Calculated properties

| crystal | space group | method | result | experiment |
|---|---|---|---|---|
| intermetallic Pd<sub>3</sub>Hg<sub>7</sub> | Immm, orthorhombic | r2SCAN | volume 22.2 Å³ per atom | - |
| sodium thallium rhenium chloride NaTlReCl<sub>6</sub> | P-31c, trigonal | r2SCAN+rVV10 | magnetic moment 0.00 μB per atom | - |
| Ge<sub>2</sub>ClF<sub>5</sub> | I4mm, tetragonal | HSE06 | formation energy -2.05 eV per atom | - |
| Bi2Mg8Te5 | I-4m2 | r2SCAN+rVV10 | magnetic moment 0.00 μB per atom | - |
| lutetium scandium oxide LuSc<sub>3</sub>O<sub>6</sub> | R3, rhombohedral | PBEsol | lowest optical phonon at the zone centre (negative if imaginary) 155.1 cm⁻¹; mean electronic relative permittivity 4.708; long-wavelength refractive index (mean over directions) 2.170; birefringence (extraordinary less ordinary index) -0.077 | - |
| ZnCoP<sub>2</sub>O<sub>7</sub> | C2, monoclinic | r2SCAN+U | electrons per atom (filled shells, Zn 3d) 10; band centre from the valence band top (filled shells, Zn 3d) -4.53 eV; electrons per atom (filled shells, Co 3d) 7.2; band centre from the valence band top (filled shells, Co 3d) -2.31 eV; electrons per atom (filled shells, P 3p) 1.1; band centre from the valence band top (filled shells, P 3p) -6.32 eV | - |
| barium calcium gallium oxide Ba<sub>2</sub>CaGaO | P4/mmm, tetragonal | SevenNet-l3i5 (machine-learned potential) | volume 30.1 Å³ per atom | - |
| mercury bromide HgBr<sub>2</sub> | P-3m1, trigonal | r2SCAN+rVV10 | effective density of valence states at 300 K 2.3e+20 per cm³; distance to the next valence band 0.00 eV | - |
| ZnRh<sub>2</sub>O<sub>4</sub> spinel | - | r2SCAN | computed least direct gap 1.38 eV | band gap = 2.1 eV (normal spinel, approximate; ligand-field gap) |
| Be2Cd3Se5 | R3m | PBEsol | volume 23.4 Å³ per atom | - |
| P-6m2 TaN(10-10) on I4/mmm Sr2TiO4(001) | - | r2SCAN+rVV10 | shortest distance across 2.82 Å; interface dipole 1.35 eV | - |
| RbTeO<sub>3</sub> | C2/c, monoclinic | r2SCAN | shear modulus 41 GPa; Young's modulus 100 GPa | - |